Ga5RhSc3 (#189) / r2SCAN / PDOS(EF) of scandium 3d orbitals per eV per atom of Sc 0.41 / PDOS(EF) of rhodium 4d orbitals per eV per atom of Rh 0.22 / PDOS(EF) of gallium 4s orbitals per eV per atom of Ga 0.017 / PDOS(EF) of gallium 4p orbitals per eV per atom of Ga 0.18
SnAgTh (#194) / r2SCAN / PDOS(EF) of thorium 6d orbitals per eV per atom of Th 1.04 / PDOS(EF) of thorium 5f orbitals per eV per atom of Th 0.25 / PDOS(EF) of silver 4d orbitals per eV per atom of Ag 0.043 / PDOS(EF) of tin 5s orbitals per eV per atom of Sn 0.008 / PDOS(EF) of tin 5p orbitals per eV per atom of Sn 0.12
Au6Mg (#123) / r2SCAN / PDOS(EF) of gold 5d orbitals per eV per atom of Au 0.071
Tc2La2Br (#194) / r2SCAN+rVV10 / PDOS(EF) of lanthanum 5d orbitals per eV per atom of La 0.55 / PDOS(EF) of lanthanum 4f orbitals per eV per atom of La 0.045 / PDOS(EF) of technetium 4d orbitals per eV per atom of Tc 0.34 / PDOS(EF) of bromine 4p orbitals per eV per atom of Br 0.018
FeNi8B2 (C2/m) / r2SCAN / PDOS(EF) of iron 3d orbitals per eV per atom of Fe 0.35 / PDOS(EF) of nickel 3d orbitals per eV per atom of Ni 0.78 / PDOS(EF) of boron 2p orbitals per eV per atom of B 0.16
PdBaBr5 (#15) / r2SCAN+rVV10 / PDOS(EF) of barium 5d orbitals per eV per atom of Ba 0.001 / PDOS(EF) of palladium 4d orbitals per eV per atom of Pd 0.13 / PDOS(EF) of bromine 4p orbitals per eV per atom of Br 0.045
Sn4Pd3NiLa2 (#115) / r2SCAN / PDOS(EF) of lanthanum 5d orbitals per eV per atom of La 0.84 / PDOS(EF) of lanthanum 4f orbitals per eV per atom of La 0.097 / PDOS(EF) of nickel 3d orbitals per eV per atom of Ni 0.85 / PDOS(EF) of palladium 4d orbitals per eV per atom of Pd 0.24 / PDOS(EF) of tin 5s orbitals per eV per atom of Sn 0.052 / PDOS(EF) of tin 5p orbitals per eV per atom of Sn 0.44
Mg7Zn2 (P-3m1) / r2SCAN / PDOS(EF) of zinc 3d orbitals per eV per atom of Zn 0.005
Fe15Cr2Sm2 (#166) / r2SCAN / PDOS(EF) of samarium 5d orbitals per eV per atom of Sm 0.34 / PDOS(EF) of chromium 3d orbitals per eV per atom of Cr 0.85 / PDOS(EF) of iron 3d orbitals per eV per atom of Fe 0.48
Cu2TiGa (Fm-3m) / r2SCAN / PDOS(EF) of copper 3d orbitals per eV per atom of Cu 0.090 / PDOS(EF) of titanium 3d orbitals per eV per atom of Ti 1.05 / PDOS(EF) of gallium 4s orbitals per eV per atom of Ga 0.008 / PDOS(EF) of gallium 4p orbitals per eV per atom of Ga 0.16
Pt3Ca2Ge5 (#72) / r2SCAN / PDOS(EF) of calcium 3d orbitals per eV per atom of Ca 0.22 / PDOS(EF) of platinum 5d orbitals per eV per atom of Pt 0.20 / PDOS(EF) of germanium 4s orbitals per eV per atom of Ge 0.056 / PDOS(EF) of germanium 4p orbitals per eV per atom of Ge 0.30
PdRhP (#62) / r2SCAN / PDOS(EF) of rhodium 4d orbitals per eV per atom of Rh 0.22 / PDOS(EF) of palladium 4d orbitals per eV per atom of Pd 0.11 / PDOS(EF) of phosphorus 3p orbitals per eV per atom of P 0.14